Computed values

LaY3Se4 (P63/mmc) was studied in r2SCAN+rVV10, where its daylight through a 10 nm film equals 75 %, its width of hyperbolic range equals 0.00 eV and its mean interband ε2 from 800 to 2500 nm equals 23.